First-principles data

1. BaMgIn (space group Pnma): DFT (r2SCAN) ħω_p (intraband, unscreened) 2.62 eV, minimum unscreened plasma energy over polarizations 2.42 eV, energy of the lowest plasmon mode 9.92 eV, negative of the ratio of the real to the imaginary part of the permittivity at 633 nm 0.23, fraction of incident sunlight absorbed by an opaque specimen 46 %, visible transmittance T<sub>vis</sub> at a film thickness of 10 nm 31 %
2. CaGa<sub>2</sub>Ge<sub>2</sub> (space group #164): DFT (r2SCAN) ħω_p (intraband, unscreened) 2.72 eV, minimum unscreened plasma energy over polarizations 2.07 eV, energy of the lowest plasmon mode 14.37 eV, fraction of incident sunlight absorbed by an opaque specimen 53 %, visible transmittance T<sub>vis</sub> at a film thickness of 10 nm 19 %, energy width ΔE of the hyperbolic window 0.00 eV
3. TiIr<sub>4</sub>Zn<sub>3</sub> (space group #139): DFT (r2SCAN) ħω_p (intraband, unscreened) 5.56 eV, minimum unscreened plasma energy over polarizations 5.41 eV, energy of the lowest plasmon mode 20.01 eV, fraction of incident sunlight absorbed by an opaque specimen 44 %, visible transmittance T<sub>vis</sub> at a film thickness of 10 nm 20 %, energy width ΔE of the hyperbolic window 0.00 eV
4. Zr<sub>6</sub>Rh<sub>5</sub>Au (space group #71): DFT (r2SCAN) ħω_p (intraband, unscreened) 4.74 eV, minimum unscreened plasma energy over polarizations 4.16 eV, energy of the lowest plasmon mode 11.71 eV, negative of the ratio of the real to the imaginary part of the permittivity at 633 nm 0.64, fraction of incident sunlight absorbed by an opaque specimen 37 %, visible transmittance T<sub>vis</sub> at a film thickness of 10 nm 46 %
5. Mn2FeGe (space group P4/mmm): DFT (r2SCAN) ħω_p (intraband, unscreened) 2.68 eV, energy of the lowest plasmon mode 17.89 eV, fraction of incident sunlight absorbed by an opaque specimen 42 %, visible transmittance T<sub>vis</sub> at a film thickness of 10 nm 19 %, mean interband ε″ (800–2500 nm) 41
6. Ca<sub>5</sub>AgAu<sub>2</sub> (space group #140): DFT (r2SCAN) ħω_p (intraband, unscreened) 3.03 eV, minimum unscreened plasma energy over polarizations 2.93 eV, energy of the lowest plasmon mode 8.86 eV, negative of the ratio of the real to the imaginary part of the permittivity at 633 nm 1.4, fraction of incident sunlight absorbed by an opaque specimen 28 %, visible transmittance T<sub>vis</sub> at a film thickness of 10 nm 48 %
7. Y<sub>3</sub>Ag<sub>2</sub>Al<sub>4</sub> (space group #12): DFT (r2SCAN) ħω_p (intraband, unscreened) 3.38 eV, minimum unscreened plasma energy over polarizations 2.89 eV, energy of the lowest plasmon mode 12.96 eV, negative of the ratio of the real to the imaginary part of the permittivity at 633 nm 0.26, fraction of incident sunlight absorbed by an opaque specimen 44 %, visible transmittance T<sub>vis</sub> at a film thickness of 10 nm 36 %
8. LaPdPt<sub>2</sub> (space group #166): DFT (r2SCAN) ħω_p (intraband, unscreened) 2.96 eV, minimum unscreened plasma energy over polarizations 2.31 eV, energy of the lowest plasmon mode 10.29 eV, negative of the ratio of the real to the imaginary part of the permittivity at 633 nm 0.13, fraction of incident sunlight absorbed by an opaque specimen 42 %, visible transmittance T<sub>vis</sub> at a film thickness of 10 nm 21 %
9. MnNi<sub>2</sub>Au (space group #123): DFT (r2SCAN) ħω_p (intraband, unscreened) 5.90 eV, negative of the ratio of the real to the imaginary part of the permittivity at 633 nm 0.06, fraction of incident sunlight absorbed by an opaque specimen 37 %, visible transmittance T<sub>vis</sub> at a film thickness of 10 nm 17 %, energy width ΔE of the hyperbolic window 0.00 eV, mean interband ε″ (800–2500 nm) 23
10. CrFe<sub>4</sub>Ir (space group #216): DFT (r2SCAN) ħω_p (intraband, unscreened) 3.84 eV, energy of the lowest plasmon mode 9.27 eV, negative of the ratio of the real to the imaginary part of the permittivity at 633 nm 0.13, fraction of incident sunlight absorbed by an opaque specimen 39 %, visible transmittance T<sub>vis</sub> at a film thickness of 10 nm 20 %, mean interband ε″ (800–2500 nm) 45
11. Mn<sub>3</sub>Pd<sub>4</sub>Ge (space group #139): DFT (r2SCAN) ħω_p (intraband, unscreened) 3.42 eV, minimum unscreened plasma energy over polarizations 3.17 eV, negative of the ratio of the real to the imaginary part of the permittivity at 633 nm 0.05, fraction of incident sunlight absorbed by an opaque specimen 42 %, visible transmittance T<sub>vis</sub> at a film thickness of 10 nm 21 %, energy width ΔE of the hyperbolic window 0.00 eV
12. ScHfRhCu (space group #216): DFT (r2SCAN) ħω_p (intraband, unscreened) 4.99 eV, energy of the lowest plasmon mode 13.18 eV, negative of the ratio of the real to the imaginary part of the permittivity at 633 nm 0.12, fraction of incident sunlight absorbed by an opaque specimen 42 %, visible transmittance T<sub>vis</sub> at a film thickness of 10 nm 43 %, mean interband ε″ (800–2500 nm) 35
13. Cu<sub>2</sub>SeF (space group #12): DFT (r2SCAN) ħω_p (intraband, unscreened) 3.38 eV, minimum unscreened plasma energy over polarizations 1.43 eV, energy of the lowest plasmon mode 16.03 eV, negative of the ratio of the real to the imaginary part of the permittivity at 633 nm 0.27, fraction of incident sunlight absorbed by an opaque specimen 53 %, visible transmittance T<sub>vis</sub> at a film thickness of 10 nm 74 %
14. Dy<sub>2</sub>Pt<sub>7</sub>In<sub>16</sub> (space group #65): DFT (r2SCAN) ħω_p (intraband, unscreened) 4.04 eV, minimum unscreened plasma energy over polarizations 2.72 eV, energy of the lowest plasmon mode 12.95 eV, fraction of incident sunlight absorbed by an opaque specimen 37 %, visible transmittance T<sub>vis</sub> at a film thickness of 10 nm 20 %, energy width ΔE of the hyperbolic window 0.00 eV
15. YNb<sub>2</sub>Ga<sub>4</sub> (space group #139): DFT (r2SCAN) ħω_p (intraband, unscreened) 3.61 eV, minimum unscreened plasma energy over polarizations 3.38 eV, energy of the lowest plasmon mode 16.28 eV, fraction of incident sunlight absorbed by an opaque specimen 48 %, visible transmittance T<sub>vis</sub> at a film thickness of 10 nm 24 %, energy width ΔE of the hyperbolic window 0.00 eV
16. Fe7Co (space group Immm): DFT (r2SCAN) ħω_p (intraband, unscreened) 6.29 eV, minimum unscreened plasma energy over polarizations 6.02 eV, energy of the lowest plasmon mode 7.04 eV, negative of the ratio of the real to the imaginary part of the permittivity at 633 nm 0.08, fraction of incident sunlight absorbed by an opaque specimen 39 %, visible transmittance T<sub>vis</sub> at a film thickness of 10 nm 25 %
17. Sc5TiCu6 (space group Immm): DFT (r2SCAN) ħω_p (intraband, unscreened) 3.60 eV, minimum unscreened plasma energy over polarizations 2.96 eV, energy of the lowest plasmon mode 13.30 eV, negative of the ratio of the real to the imaginary part of the permittivity at 633 nm 0.32, fraction of incident sunlight absorbed by an opaque specimen 43 %, visible transmittance T<sub>vis</sub> at a film thickness of 10 nm 47 %
18. TbRh2Si2 (space group I4/mmm): DFT (r2SCAN) ħω_p (intraband, unscreened) 4.36 eV, minimum unscreened plasma energy over polarizations 3.75 eV, energy of the lowest plasmon mode 16.96 eV, negative of the ratio of the real to the imaginary part of the permittivity at 633 nm 0.14, fraction of incident sunlight absorbed by an opaque specimen 42 %, visible transmittance T<sub>vis</sub> at a film thickness of 10 nm 30 %
19. Sc<sub>5</sub>Ir<sub>4</sub>Pd (space group #123): DFT (r2SCAN) ħω_p (intraband, unscreened) 4.23 eV, minimum unscreened plasma energy over polarizations 3.02 eV, energy of the lowest plasmon mode 11.52 eV, negative of the ratio of the real to the imaginary part of the permittivity at 633 nm 0.69, fraction of incident sunlight absorbed by an opaque specimen 38 %, visible transmittance T<sub>vis</sub> at a film thickness of 10 nm 41 %
20. MnNi<sub>2</sub> (space group #141): DFT (r2SCAN) ħω_p (intraband, unscreened) 5.31 eV, minimum unscreened plasma energy over polarizations 4.83 eV, energy of the lowest plasmon mode 12.05 eV, negative of the ratio of the real to the imaginary part of the permittivity at 633 nm 0.07, fraction of incident sunlight absorbed by an opaque specimen 39 %, visible transmittance T<sub>vis</sub> at a film thickness of 10 nm 20 %
21. Cr<sub>2</sub>Mn<sub>2</sub>Fe<sub>2</sub>GeSi (space group #115): DFT (r2SCAN) ħω_p (intraband, unscreened) 2.95 eV, minimum unscreened plasma energy over polarizations 2.57 eV, energy of the lowest plasmon mode 17.95 eV, negative of the ratio of the real to the imaginary part of the permittivity at 633 nm 0.05, fraction of incident sunlight absorbed by an opaque specimen 43 %, visible transmittance T<sub>vis</sub> at a film thickness of 10 nm 19 %
22. NiIn<sub>2</sub> (space group #225): DFT (r2SCAN) ħω_p (intraband, unscreened) 7.76 eV, energy of the lowest plasmon mode 12.44 eV, negative of the ratio of the real to the imaginary part of the permittivity at 633 nm 0.10, fraction of incident sunlight absorbed by an opaque specimen 30 %, visible transmittance T<sub>vis</sub> at a film thickness of 10 nm 25 %, mean interband ε″ (800–2500 nm) 14
23. ScPd5Au2 (space group Pbam): DFT (r2SCAN) ħω_p (intraband, unscreened) 3.95 eV, minimum unscreened plasma energy over polarizations 3.07 eV, negative of the ratio of the real to the imaginary part of the permittivity at 633 nm 0.23, fraction of incident sunlight absorbed by an opaque specimen 38 %, visible transmittance T<sub>vis</sub> at a film thickness of 10 nm 23 %, energy width ΔE of the hyperbolic window 0.00 eV
24. TaAuZn (space group #129): DFT (r2SCAN) ħω_p (intraband, unscreened) 6.50 eV, minimum unscreened plasma energy over polarizations 4.96 eV, energy of the lowest plasmon mode 13.96 eV, negative of the ratio of the real to the imaginary part of the permittivity at 633 nm 0.47, fraction of incident sunlight absorbed by an opaque specimen 34 %, visible transmittance T<sub>vis</sub> at a film thickness of 10 nm 20 %
25. PdIrTe<sub>6</sub> (space group #148): r2SCAN+rVV10 ħω_p (intraband, unscreened) 3.77 eV, minimum unscreened plasma energy over polarizations 3.25 eV, energy of the lowest plasmon mode 17.93 eV, negative of the ratio of the real to the imaginary part of the permittivity at 633 nm 0.29, fraction of incident sunlight absorbed by an opaque specimen 36 %, visible transmittance T<sub>vis</sub> at a film thickness of 10 nm 18 %
26. HfZrNiIr (space group #216): DFT (r2SCAN) ħω_p (intraband, unscreened) 5.12 eV, energy of the lowest plasmon mode 15.08 eV, negative of the ratio of the real to the imaginary part of the permittivity at 633 nm 0.23, fraction of incident sunlight absorbed by an opaque specimen 41 %, visible transmittance T<sub>vis</sub> at a film thickness of 10 nm 43 %, mean interband ε″ (800–2500 nm) 39
27. Ti<sub>2</sub>PdCu<sub>3</sub>Al<sub>2</sub> (space group #115): DFT (r2SCAN) ħω_p (intraband, unscreened) 3.54 eV, minimum unscreened plasma energy over polarizations 3.47 eV, energy of the lowest plasmon mode 15.61 eV, fraction of incident sunlight absorbed by an opaque specimen 49 %, visible transmittance T<sub>vis</sub> at a film thickness of 10 nm 35 %, energy width ΔE of the hyperbolic window 0.00 eV
28. magnesium metal (Mg) (space group #139): DFT (r2SCAN) ħω_p (intraband, unscreened) 8.25 eV, minimum unscreened plasma energy over polarizations 7.94 eV, energy of the lowest plasmon mode 10.89 eV, negative of the ratio of the real to the imaginary part of the permittivity at 633 nm 4.1, fraction of incident sunlight absorbed by an opaque specimen 9 %, visible transmittance T<sub>vis</sub> at a film thickness of 10 nm 26 %
29. SrPd<sub>8</sub>Cu<sub>4</sub> (space group #139): DFT (r2SCAN) ħω_p (intraband, unscreened) 3.68 eV, energy of the lowest plasmon mode 7.66 eV, negative of the ratio of the real to the imaginary part of the permittivity at 633 nm 0.17, fraction of incident sunlight absorbed by an opaque specimen 41 %, visible transmittance T<sub>vis</sub> at a film thickness of 10 nm 26 %, energy width ΔE of the hyperbolic window 0.00 eV
30. TiPd<sub>2</sub>Pt (space group #63): DFT (r2SCAN) ħω_p (intraband, unscreened) 2.70 eV, minimum unscreened plasma energy over polarizations 2.39 eV, energy of the lowest plasmon mode 9.80 eV, fraction of incident sunlight absorbed by an opaque specimen 38 %, visible transmittance T<sub>vis</sub> at a film thickness of 10 nm 11 %, energy width ΔE of the hyperbolic window 0.00 eV
31. Bi<sub>4</sub>As<sub>3</sub> (space group #166): r2SCAN+rVV10 ħω_p (intraband, unscreened) 7.21 eV, minimum unscreened plasma energy over polarizations 6.81 eV, energy of the lowest plasmon mode 15.42 eV, negative of the ratio of the real to the imaginary part of the permittivity at 633 nm 1.7, fraction of incident sunlight absorbed by an opaque specimen 14 %, visible transmittance T<sub>vis</sub> at a film thickness of 10 nm 14 %
32. SrHfRh<sub>2</sub> (space group #123): DFT (r2SCAN) ħω_p (intraband, unscreened) 4.36 eV, energy of the lowest plasmon mode 11.05 eV, negative of the ratio of the real to the imaginary part of the permittivity at 633 nm 0.21, fraction of incident sunlight absorbed by an opaque specimen 42 %, visible transmittance T<sub>vis</sub> at a film thickness of 10 nm 37 %, energy width ΔE of the hyperbolic window 0.00 eV